tetragonal TaHf2Te2 in I4/mmm by r2SCAN+rVV10 → magnetic moment 0.00 μB per atom
monoclinic ordered LaI2.5Br0.5 in Pm by r2SCAN+rVV10 → magnetic moment 0.00 μB per atom
LuMg2InTe5 in P3m1 by r2SCAN+rVV10 → magnetic moment 0.00 μB per atom
Na2SrZrF8 in I422 by DFT (r2SCAN) → magnetic moment 0.00 μB per atom
trigonal AlSiSbTe in P3m1 by DFT (r2SCAN) → magnetic moment 0.00 μB per atom
orthorhombic Be6Fe6Sc in Immm by DFT (r2SCAN) (remark: the magnetic order is undecided) → magnetic moment 0.85 μB per atom
rhombohedral Ti3B4C in R-3m by DFT (r2SCAN) → magnetic moment 0.00 μB per atom
tetragonal ThRb2O2Cl2 in I4/mmm by hybrid DFT (HSE06) → magnetic moment 0.00 μB per atom
orthorhombic ReNdB2 in Pnma by DFT (PBE) (remark: 4f moments left out) → magnetic moment 0.00 μB per atom
orthorhombic AlOF in Pmn21 by DFT (r2SCAN) → magnetic moment 0.00 μB per atom
orthorhombic FeMnLiO3 in C2221 by hybrid DFT (HSE06) → magnetic moment 0.00 μB per atom
rhombohedral Ir2La2I in R-3m by r2SCAN+rVV10 → magnetic moment 0.00 μB per atom
hexagonal Ni3V2Ge in P63/mmc by DFT (r2SCAN) → magnetic moment 0.67 μB per atom
rhombohedral Zn2Be2AgP3 in R-3m by DFT (r2SCAN) → magnetic moment 0.00 μB per atom
hexagonal Ta6Si3B in P63/mcm by DFT (r2SCAN) → magnetic moment 0.00 μB per atom
orthorhombic Ag13Mg7 in Imm2 by DFT (r2SCAN) → magnetic moment 0.00 μB per atom